trigonal GaBNP (P3m1) by DFT (LDA) -> cell volume 46.55 Å³, number of formula units Z 1
monoclinic Cs4ZnGe3Cl12 (Cm) by r2SCAN+rVV10 -> unit cell volume 1200 Å³, number of atoms in the cell 40
cubic LiScAgAl (F-43m) by rev-vdW-DF2 -> cell volume (Z = 4) 271.0 Å³
zinc-blende GaP (F-43m) by DFT-PBEsol -> volume of the conventional unit cell (Z = 4) 165.0 Å³, volume per atom 20.62 Å³
CsErCdTe3 (Cmcm) by HSE06+D3 -> volume of the conventional unit cell 827.0 Å³, number of atoms in the cell 24
cubic TiNiAl2 (Fm-3m) by PET-OMat-S (machine-learned potential) -> conventional cell volume 226.4 Å³, number of atoms in the cell 16
rhombohedral CdHg3S2Te2 (R3m) by DFT-r2SCAN -> unit cell volume (hexagonal axes) 735.1 Å³, number of formula units Z 3
orthorhombic MgCd3SeTe3 (Amm2) by MACE-MPA-0 (machine-learned potential) -> unit cell volume 551.6 Å³, number of formula units Z 2, volume per atom 34.48 Å³
rhombohedral Cd2Hg3Se5 (R3m) by PBE0+SOC -> cell volume V (hexagonal axes, 30 atoms) 870.1 Å³, volume per atom 29.00 Å³
monoclinic CuCdAlTe3 (Cm) by GAM -> unit cell volume (12 atoms) 390.6 Å³, volume per atom 32.55 Å³
ScHfInAl (P4mm) by DFT-r2SCAN -> unit-cell volume (Z = 1) 81.28 Å³
monoclinic Cd4S3Se (Pc) by PET-OMat-S (machine-learned potential) -> volume of the unit cell (16 atoms) 433.0 Å³
triclinic AuCuInGaTe2Se2 (P1) by DFT-r2SCAN -> unit cell volume 218.8 Å³, number of formula units Z 1, volume per atom 27.35 Å³
delafossite CuGaO2 (R-3m) by vdW-DF-cx -> volume of the unit cell (hexagonal axes) 132.2 Å³, number of formula units Z 3, volume per atom 11.02 Å³
monoclinic AgInSTe (Cc) by DFT-PBEsol -> unit-cell volume 448.3 Å³, number of formula units Z 4
TaSeS (P3m1) by vdW-DF-cx -> volume of the unit cell (Z = 1) 59.85 Å³, volume per atom 19.95 Å³
orthorhombic SrYPt2 (Amm2) by BLYP -> conventional cell volume 206.1 Å³, number of formula units Z 2, volume per atom 25.77 Å³
Co3O4 (Fd-3m) by DFT-PBEsol (remark: not the ground state) -> unit cell volume (56 atoms) 508.4 Å³, volume per atom 9.079 Å³
rhombohedral CsPb3Cu4Cl12 (R32) by r2SCAN+U+rVV10 -> unit cell volume (hexagonal axes, 60 atoms) 1846 Å³
orthorhombic CsCuS2 (Cmcm) by DFT-r2SCAN -> unit cell volume 528.3 Å³, number of formula units Z 4
monoclinic Y2Cu2Ga (C2/c) by r2SCAN+rVV10 -> volume of the conventional unit cell (20 atoms) 385.9 Å³
KV4O10 (Cmcm) by r2SCAN+D4 -> unit cell volume (Z = 4) 785.4 Å³
cubic TiIrZnGa (F-43m) by MACE-MPA-0 (machine-learned potential) -> unit cell volume (16 atoms) 235.2 Å³
trigonal TiNbSnC (P-3m1) by DFT-r2SCAN -> volume of the conventional unit cell (8 atoms) 123.1 Å³
orthorhombic Sr2IrPtN2 (Pmmm) by MS-B86bl -> unit-cell volume 114.2 Å³, number of formula units Z 1
orthorhombic CdHgZn2S4 (Amm2) by DFT-PBEsol -> volume of the unit cell 350.9 Å³, number of formula units Z 2
orthorhombic Sr4FeO5 (Immm) by r2SCAN+rVV10 -> unit cell volume (20 atoms) 314.2 Å³
orthorhombic SnGeSi2O8 (Pmmm) by rigid-ion Morse (force field) -> unit-cell volume (12 atoms) 113.9 Å³, volume per atom 9.494 Å³
monoclinic Cu2ZnSnSeTe3 (Cm) by PET-OMat-S (machine-learned potential) -> cell volume V (16 atoms) 447.8 Å³
cubic ZrCoNiZn (F-43m) by MS-B86bl -> unit cell volume (Z = 4) 219.2 Å³
Ga6AlBi7 (R3m) by DFT-r2SCAN -> unit cell volume (hexagonal axes, 42 atoms) 1348 Å³
L12 HfPt3 by DFT-r2SCAN -> unit cell volume 64.33 Å³, number of formula units Z 1, volume per atom 16.08 Å³